Mo2TaW3 [Cmm2] / DFT-LDA / unit cell volume (Z = 2): 186.7 Å³
Al3InP4 [I-42m] / DFT-LDA / unit cell volume: 337.3 Å³ / number of formula units Z: 2 / volume per atom: 21.08 Å³
CoIrMo2 [P4/mmm] / r2SCAN meta-GGA / conventional cell volume (4 atoms): 55.30 Å³
C6H14N2Te10 [P-1] / r2SCAN+D3(BJ) / cell volume (Z = 1): 566.0 Å³